DFT results

| compound | space group | case | method | remark | result |
|---|---|---|---|---|---|
| Ba<sub>2</sub>ScGaO<sub>5</sub> | Imma, orthorhombic | - | r²SCAN | - | static ε<sub>r</sub> 19.0 |
| AgAs<sub>2</sub>Br | P3m1, trigonal | - | r²SCAN+rVV10 | - | hole effective mass in the ab plane 0.88 mₑ; c-axis hole effective mass 0.29 mₑ |
| ScZrCu<sub>2</sub>Sn<sub>2</sub> | P3m1, trigonal | - | r²SCAN | - | unscreened free-electron (Drude) plasma energy 2.62 eV; lowest bulk plasmon energy 14.56 eV; α<sub>s</sub> (opaque sample) 50 %; visible light transmittance of a 10 nm film 24 %; width of the photon-energy range with hyperbolic dispersion 0.00 eV; ⟨ε<sub>2</sub>^inter⟩ (800–2500 nm) 19 |
| ZnAlON | Pmc2<sub>1</sub>, orthorhombic | - | r²SCAN | - | formation energy from the elements -1.70 eV atom⁻¹ |
| LuOI (2L) | - | - | r²SCAN+rVV10 | - | interfacial work of separation 0.268 J/m^2; interfacial shear stiffness 14.2 GPa/nm; interlayer gap measured between outermost atom centers 3.29 Å |
| Sr<sub>3</sub>CrTi<sub>2</sub>O<sub>9</sub> | C2/m, monoclinic | - | r²SCAN+U | - | energy above the ground-state hull 10 meV/atom; ρ 5.25 g/cm³ |
| MgMo<sub>2</sub>O<sub>4</sub>(111) surface | Fd-3m, cubic | - | r²SCAN+U+rVV10 | about 1.5 eV more on a face of like energy | depth of the conduction band minimum below the vacuum level in semilocal DFT 0.50 eV; surface ionisation potential from a semi-local functional 3.66 eV |
| TiZr3SSe7 | P3m1 | - | r²SCAN+D3(BJ) | - | ρ 5.166 g/cm³; mean nearest-neighbor separation 2.635 Å; a-axis lattice constant 3.717 Å; cell length c 24.35 Å; avg. NN distance at the Zr site (6 neighbors) 2.658 Å |
| ErAcPdSe<sub>3</sub> | P2<sub>1</sub>/m, monoclinic | - | HSE06 | 4f levels left out | computed minimum vertical gap between the valence and conduction bands 0.81 eV; bandgap calculated with spin–orbit coupling (SOC) 0.68 eV; computed spin-orbit-corrected direct band-gap energy 0.79 eV |
| MoO<sub>3</sub> (molybdenum(VI) oxide) | P6<sub>3</sub>/m, hexagonal | substitutional N impurity at the O site, Wyckoff site 6h, x = 0.5, y = 0.42, z = 0.25 | r²SCAN with HSE06 band edges | - | no-phonon line energy for hole trapping by the defect in charge state -1 2.19 eV; E<sub>rel</sub> (h⁺ capture at q = -1) 0.84 eV; mean phonon energy E<sub>ph</sub> for capture of a hole by the -1 charge state 56 meV; lower bound to the Huang-Rhys S factor for hole capture at a centre in charge state -1 15.1; crossing-point barrier for nonradiative multiphonon hole capture by the center in charge state -1 0.53 eV; luminescence peak if a centre of charge -1 captures a hole radiatively 1.34 eV |
| Cmmm Nb5B6(010) on Pm-3m CsBr(110) | - | - | r²SCAN+rVV10 | - | smallest cross-interface atomic separation 2.86 Å; interface dipole (ID) 2.96 eV |
| FeNiCuGe<sub>2</sub> | Pmma, orthorhombic | - | r²SCAN | - | orbital-resolved DOS at E<sub>F</sub> for Fe 3d (eV⁻¹ per Fe atom) 0.71; orbital-resolved DOS at E<sub>F</sub> for Ni 3d (eV⁻¹ per Ni atom) 0.42; orbital-resolved DOS at E<sub>F</sub> for Cu 3d (eV⁻¹ per Cu atom) 0.088; orbital-resolved DOS at E<sub>F</sub> for Ge 4s (eV⁻¹ per Ge atom) 0.026; orbital-resolved DOS at E<sub>F</sub> for Ge 4p (eV⁻¹ per Ge atom) 0.26 |
| Hf<sub>3</sub>Pt<sub>12</sub>In | P4/mmm, tetragonal | - | r²SCAN | - | worst-axis resistivity scaling figure of merit ρ<sub>0</sub> × λ 38.2 ×10⁻¹⁶ Ω m² |
| Ta<sub>2</sub>MoO<sub>6</sub>(001) surface | P4<sub>2</sub>/mnm, tetragonal | film thickness 8.5 Å | HSE06 | doubtful: it includes the strain energy of another functional's geometry | E<sub>surf</sub> 2.56 J/m^2 |
| SrAg2ZnF8 | P-1 | - | r²SCAN | - | effective mass of electrons 11.00 mₑ |
| SrPdZnGa | R3m, rhombohedral | substitutional La impurity at the Sr site, 1 in every 8 substituted | r²SCAN | - | D(E) averaged from about 0.4 eV below to about 0.4 eV above E<sub>F</sub> 0.426 states/eV per atom |
| K<sub>2</sub>NaUBr<sub>8</sub> | P2/m, monoclinic | - | r²SCAN+U | - | effective mass of electrons 11.00 mₑ |
| Cs<sub>3</sub>Rb<sub>2</sub>IrO<sub>6</sub> | C2/m, monoclinic | - | r²SCAN | - | m(Ir) 0.77 μ_B |
| Cs2SCl4Br2 | I4/mmm | (101) surface, 11.9 Å film | TASK | - | computed energy band gap 2.71 eV |
| C<sub>5</sub>H<sub>12</sub>AlN | P2<sub>1</sub>/c, monoclinic | - | r²SCAN+rVV10 | - | elastic stiffness C46 -1.9 GPa |
| NbFe<sub>5</sub> | F-43m, cubic | - | r²SCAN | - | wavelength at the reflectance minimum 470 nm; reflectivity at the dip 49 % |
| ScInGaAlS<sub>6</sub> | R3, rhombohedral | - | SevenNet-0+D3(BJ) (machine-learned potential) | - | polycrystalline shear modulus in the Voigt-Reuss-Hill approximation 26.82 GPa; Young's modulus (Voigt–Reuss–Hill average) 70.97 GPa; second-order elastic constant C<sub>11</sub> 114.1 GPa; second-order elastic constant C<sub>12</sub> 58.81 GPa; second-order elastic constant C<sub>13</sub> 39.24 GPa; second-order elastic constant C<sub>33</sub> 102.8 GPa |
| CrTiO4 | Cmmm | - | r²SCAN+U | - | formation energy from the elements -2.64 eV atom⁻¹ |
| SbSe<sub>2</sub> | C2/m, monoclinic | T/K = 300 | r²SCAN+rVV10 | - | κ<sub>L</sub> along a in a single 100 nm grain 0.65 W/m-K; b-axis lattice thermal conductivity of a single 100 nm grain 2.5 W/m-K; lattice thermal conductivity along the c axis within a single 100 nm grain 0.83 W/m-K |